Simulation summary

Crystal & Symmetry & Case & Method & Result \\
\hline
ClInS & P21/c, #14 & - & r²SCAN+rVV10 & magnitude of the S quadrupole coupling constant 9.99 MHz; highest-frequency S NQR line 5.18 MHz; Cl-site Vzz -3.56 ×10²¹ V/m²; η of the EFG at Cl 0.94; magnitude of the Cl quadrupole coupling constant 7.03 MHz; highest-frequency Cl NQR line 4.00 MHz \\
Ir2RuY5 & Pbam, #55 & - & DFT (r2SCAN) & imaginary dielectric function ε2 (interband only) at 0.5 eV 47; imaginary dielectric function ε2 (interband only) at 0.75 eV 43; imaginary dielectric function ε2 (interband only) at 1 eV 35; imaginary dielectric function ε2 (interband only) at 1.25 eV 29; imaginary dielectric function ε2 (interband only) at 1.5 eV 23; imaginary dielectric function ε2 (interband only) at 2 eV 21 \\
NiY6Zn5 & Cmmm, #65 & - & DFT (r2SCAN) & reflectance (λ = 450 nm) 46 %; reflectance (λ = 550 nm) 48 %; reflectance (λ = 633 nm) 46 %; reflectance (λ = 650 nm) 46 % \\
copper(II) monofluorophosphate (CuPO3F) & P-1, #2 & - & r²SCAN+U+rVV10 & bulk elastic modulus 40 GPa \\
YO & R-3m & - & linear response in r²SCAN & electron-phonon coupling parameter λel-ph 0.17 \\
ordered Mg0.5Zn0.5Se0.5S0.5 & R3m, #160 & Cr_Mg, optimal growth conditions for forming the defect & r²SCAN with HSE06 band edges & defect formation energy at the valence band maximum (q = +2) -0.03 eV; defect formation energy at the valence band maximum (q = +1) -0.11 eV; defect formation energy at the valence band maximum (q = 0) 0.80 eV; defect formation energy at the valence band maximum (q = -1) 3.13 eV \\
AuTa4 & - & (001)-oriented slab, around 11 Å thick, {110} surface in the parent cubic setting, substitutional Mo on the outermost Ta sites & BLYP & electronic DOS in a window of about ±0.2 eV centered on the Fermi energy 0.882 states/eV per atom \\
Ba2GeP2 & P21/c, #14 & - & r²SCAN+rVV10 & elastic constant C11 79.6 GPa; elastic constant C12 25.9 GPa; elastic constant C13 15.9 GPa; elastic constant C22 75.2 GPa; elastic constant C23 22.6 GPa; elastic constant C33 95.9 GPa \\
InMg3Sn4 & P4/mmm, #123 & - & DFT (r2SCAN) & DOS at EF with SOC 0.45 per eV per atom \\
AlF6NaPd & P-31c, #163 & - & DFT (r2SCAN) & Curie-Weiss temperature θCW -0.41 K \\
Mg3Ru2In5 & I4132 & - & DFT (r2SCAN) & E_form -0.16 eV per atom \\
SnC & P63mc & +1.6% uniaxial strain along [11-20] & optB88-vdW & calculated band gap 1.08 eV \\